| Crystal | Symmetry | Theory | Cell volume (Z = 1) [Å³] |
|---|---|---|---|
| TiMoNiAu | P4mm | optB88-vdW | 60.46 |